ZnInAsSe in R3m by PBEsol → elastic constant C44 22.88 GPa, median energy of the optical transitions 3.422 eV, Poisson's ratio (Hill average) 0.303, longitudinal speed of sound in a polycrystal 4.121 km/s, transverse speed of sound in a polycrystal 2.190 km/s, elastic Debye temperature 247.5 K